formula; space group; theory; result
ZnO (101̄0) with a Zr₂Ni overlayer; -; r2SCAN; areal energy density of the interface -4.39 J/m^2
Zn₂NiF₆; #12; r2SCAN+U; "Néel temperature 5.0 K; mean-field ordering temperature 19 K; Curie–Weiss θ -20 K; bandwidth of spin-wave excitations 5.0 meV; maximum magnon velocity 2.6 km s⁻¹"
TiRuRh6; P4/mmm; r2SCAN; "11 component of the elastic stiffness tensor in Voigt notation 496 GPa; 12 component of the elastic stiffness tensor in Voigt notation 114 GPa; 13 component of the elastic stiffness tensor in Voigt notation 193 GPa; 33 component of the elastic stiffness tensor in Voigt notation 420 GPa; 44 component of the elastic stiffness tensor in Voigt notation 188 GPa; 66 component of the elastic stiffness tensor in Voigt notation 109 GPa"
MgIn₂Te₄; #111; HSE06; CBM effective mass 0.15 m_0
NbO₂; #13; r2SCAN; "reflectance at 450 nm 24 %; reflectance at 550 nm 23 %; reflectance at 633 nm 38 %; reflectance at 650 nm 41 %"
RaY₂PdO₅; #127; r2SCAN; "mean Bader charge on radium atoms 1.56 e; mean Bader charge on yttrium atoms 2.20 e; mean Bader charge on palladium atoms 0.73 e; mean Bader charge on oxygen atoms -1.34 e"
AlNbO₄; #65; SG4; "one-third of the trace of the high-frequency dielectric tensor 5.174; long-wavelength refractive index n∞ averaged over polarisation directions 2.275"
Rb₂SrMnBr₆; #225; r2SCAN + spin-orbit coupling; "magneto-crystalline anisotropy energy density K_MCA -0.0095 MJ/m³; magnetic anisotropy ΔE -0.021 meV per magnetic atom"